## Mn2NiSi (F-43m)
r²SCAN results
energy above hull (E_hull): 124 meV atom⁻¹
E_coh per atom: 4.24 eV atom⁻¹
DOS at the Fermi level: 0.61 per eV per atom
γ_bare: 5.76 mJ/(mol K²)
volumetric mass density: 6.80 g cm⁻³

## Co1 In4 Ni1 Sc2 (Amm2, orthorhombic)
r²SCAN results
energy above hull (E_hull): 75 meV atom⁻¹
E_coh per atom: 3.72 eV atom⁻¹
DOS at the Fermi level: 0.63 per eV per atom
γ_bare: 11.84 mJ/(mol K²)
volumetric mass density: 7.28 g cm⁻³

## Ca1 Mg4 Si2 (P42/mnm, tetragonal)
r²SCAN results
energy above hull (E_hull): 66 meV atom⁻¹
E_coh per atom: 2.85 eV atom⁻¹
DOS at the Fermi level: 0.31 per eV per atom
γ_bare: 5.18 mJ/(mol K²)
volumetric mass density: 2.12 g cm⁻³

## WNi12Ga3 (P4/mmm)
r²SCAN results
energy above hull (E_hull): 0.0 meV atom⁻¹
E_coh per atom: 4.76 eV atom⁻¹
DOS at the Fermi level: 0.35 per eV per atom
γ_bare: 13.3 mJ/(mol K²)
volumetric mass density: 10.17 g cm⁻³
SOC-corrected formation energy: -0.235 eV atom⁻¹

## Au2 Sb1 Sc5 (I4/mcm, tetragonal)
r²SCAN results
energy above hull (E_hull): 30 meV atom⁻¹
E_coh per atom: 4.49 eV atom⁻¹
DOS at the Fermi level: 0.89 per eV per atom
γ_bare: 16.88 mJ/(mol K²)
volumetric mass density: 7.03 g cm⁻³
SOC-corrected formation energy: -0.826 eV atom⁻¹

## Au1 Rh2 Zr1 (P4/mmm, tetragonal)
r²SCAN results
energy above hull (E_hull): 0.0 meV atom⁻¹
E_coh per atom: 5.72 eV atom⁻¹
DOS at the Fermi level: 0.72 per eV per atom
γ_bare: 6.76 mJ/(mol K²)
volumetric mass density: 12.83 g cm⁻³
SOC-corrected formation energy: -0.741 eV atom⁻¹

## Zr5SiSb3 (P63/mcm)
r²SCAN results
energy above hull (E_hull): 0.0 meV atom⁻¹
E_coh per atom: 5.42 eV atom⁻¹
DOS at the Fermi level: 0.42 per eV per atom
γ_bare: 8.91 mJ/(mol K²)
volumetric mass density: 7.47 g cm⁻³
SOC-corrected formation energy: -0.895 eV atom⁻¹

## Ac2 Ca1 N1 Tl1 (P4/mmm, tetragonal)
r2SCAN+rVV10 results
energy above hull (E_hull): 0.0 meV atom⁻¹
E_coh per atom: 4.29 eV atom⁻¹
DOS at the Fermi level: 0.18 per eV per atom
γ_bare: 2.20 mJ/(mol K²)
volumetric mass density: 8.40 g cm⁻³
SOC-corrected formation energy: -0.908 eV atom⁻¹

## Co1 In1 Pt6 (P4/mmm, tetragonal)
r²SCAN results
energy above hull (E_hull): 13 meV atom⁻¹
E_coh per atom: 5.42 eV atom⁻¹
DOS at the Fermi level: 0.77 per eV per atom
γ_bare: 14.56 mJ/(mol K²)
volumetric mass density: 18.17 g cm⁻³
SOC-corrected formation energy: -0.246 eV atom⁻¹

## Ga1 Pd8 Se2 (P-1, triclinic)
r²SCAN results
energy above hull (E_hull): 47 meV atom⁻¹
E_coh per atom: 3.99 eV atom⁻¹
DOS at the Fermi level: 0.45 per eV per atom
γ_bare: 11.6 mJ/(mol K²)
volumetric mass density: 10.38 g cm⁻³

## Ga9 Ru2 Y3 (Immm, orthorhombic)
r²SCAN results
energy above hull (E_hull): 13 meV atom⁻¹
E_coh per atom: 4.25 eV atom⁻¹
DOS at the Fermi level: 0.31 per eV per atom
γ_bare: 10.2 mJ/(mol K²)
volumetric mass density: 7.39 g cm⁻³

## Ca1 In2 Sr1 Zn2 (P-3m1, trigonal)
r²SCAN results
energy above hull (E_hull): 9 meV atom⁻¹
E_coh per atom: 2.40 eV atom⁻¹
DOS at the Fermi level: 0.29 per eV per atom
γ_bare: 4.08 mJ/(mol K²)
volumetric mass density: 5.29 g cm⁻³

## Cl8 K1 Pu2 Sn1 (P2/m, monoclinic)
r2SCAN+U results
energy above hull (E_hull): 133 meV atom⁻¹
DOS at the Fermi level: 0.43 per eV per atom
γ_bare: 12.1 mJ/(mol K²)
volumetric mass density: 3.99 g cm⁻³
DOS at E_F with SOC: 0.46 per eV per atom

## B5 La2 Ru3 (C2, monoclinic)
r²SCAN results
energy above hull (E_hull): 42 meV atom⁻¹
E_coh per atom: 6.33 eV atom⁻¹
DOS at the Fermi level: 0.45 per eV per atom
γ_bare: 10.6 mJ/(mol K²)
volumetric mass density: 7.30 g cm⁻³

## Y8Si3AsTe3 (R-3m)
r2SCAN+rVV10 results
energy above hull (E_hull): 84 meV atom⁻¹
E_coh per atom: 5.24 eV atom⁻¹
DOS at the Fermi level: 0.27 per eV per atom
γ_bare: 9.6 mJ/(mol K²)
volumetric mass density: 4.93 g cm⁻³
SOC-corrected formation energy: -1.250 eV atom⁻¹

## Rh4 Ru5 (I4/mmm, tetragonal)
r²SCAN results
energy above hull (E_hull): 42 meV atom⁻¹
E_coh per atom: 5.88 eV atom⁻¹
DOS at the Fermi level: 0.87 per eV per atom
γ_bare: 18.45 mJ/(mol K²)
volumetric mass density: 12.43 g cm⁻³